{"compound": "Bi4CdO9", "space_group": "P2/c, #13", "method": "r2SCAN", "a-axis lattice thermal conductivity at 300 K (r2SCAN, phonon BTE) [W/m-K]": 1.28, "phonon thermal conductivity along b at 300 K from r²SCAN Boltzmann transport calculations [W/m-K]": 1.22, "lattice contribution to the c-axis thermal conductivity at 300 K from Boltzmann transport theory at the r2SCAN level [W/m-K]": 1.46, "Λ50 at 300 K (phonon BTE, r2SCAN) [nm]": 13.3, "Tr(κL)/3 of the isotopically pure material at 300 K (BTE, r2SCAN functional) [W/m-K]": 1.31, "proportion of heat-carrying phonon scattering due to four-phonon interactions in an r2SCAN BTE calculation at 300 K [%]": 13.1}